Computed values

1. InAlCr₂Se₆ (Cm, No. 8): vdW-DF-cx (remark: another spin order may be lower) magnetic moment per formula unit 6.0 μB
2. ThZnCu₂₃As₇S₃₂ (Cm, No. 8): r²SCANh magnetic moment per formula unit 0.00 μB
3. Ag₄LiCl₇ (Cm, No. 8): DFT (r2SCAN) magnetic moment per formula unit 1.05 μB
4. Mn₃Cs₂N₂Se (P6/mmm, No. 191): DFT (PBE) (remark: not the ground state) total spin moment per formula unit 13.74 μB
5. Ta₃NaO₈ (P2₁/m, No. 11): DFT (r2SCAN) net moment per formula unit 0.00 μB
6. SrLiSb (Pnma, No. 62): hybrid DFT (HSE06) total spin moment 0.00 μB/formula unit
7. V₃Ti₃Mn₂Li₄O₁₆ (P1, No. 1): r²SCAN+U total spin moment per formula unit 0.00 μB
8. IrHfPtO₆ (Pmn2₁, No. 31): r²SCAN+rVV10 (remark: the magnetic order is undecided) total magnetic moment per formula unit 0.17 μB
9. Nb₂Hf₂O₉ (R3̄m, No. 166): DFT (PBE) total spin moment per formula unit 0.00 μB
10. Sn₅Ga₄Hf₁₂B₁₂ (P31m, No. 157): DFT (r2SCAN) total magnetic moment per formula unit 0.00 μB
11. SrMnInP (P4/nmm): r²SCAN+rVV10 (remark: another spin order may be lower) net moment 4.38 μB/formula unit
12. InTl₃Ca₂ (P3̄m1, No. 164): DFT (r2SCAN) net moment 0.00 μB/formula unit
13. Co₃O₂F₄ (P2₁/c, No. 14): r²SCAN+U magnetic moment 0.00 μB/formula unit
14. CrHf₂N₃ (Immm, No. 71): vdW-DF-C09 (remark: another spin order may be lower) total spin moment 2.29 μB per formula unit
15. alpha-Pb3V2O8 (C2): DFT (r2SCAN) net magnetic moment per f.u. 0.00 μB
16. Co₃FeNb₂ (P6₃/mmc, No. 194): DFT (r2SCAN) total spin moment per formula unit 0.00 μB
17. Sc₅P₃ (P6₃/mcm, No. 193): DFT (r2SCAN) total spin moment 0.00 μB/formula unit
18. CdIn2GeN4 (I-42m): DFT (r2SCAN) total moment μ_tot 0.00 μB per formula unit
19. Y6CrSb2 (P-62m): r²SCAN+rVV10 total spin moment 0.76 μB per formula unit
20. ZnBa₂H₆ (Fm3̄m, No. 225): DFT-LDA magnetic moment 0.00 μB per formula unit
21. Cu5Zn4Te3O18 (C2/c): r²SCAN+U total spin moment 0.00 μB per formula unit
22. Mn₄HfSc₅ (P4/mmm, No. 123): vdW-DF-cx (remark: another spin order may be lower) net magnetic moment 11.58 μB/formula unit
23. NiAgCo (P3m1, No. 156): rSCAN (remark: doubtful) total spin moment per formula unit 0.00 μB
24. SnGaPt (P4/nmm, No. 129): r²SCAN+rVV10 magnetic moment 0.00 μB per formula unit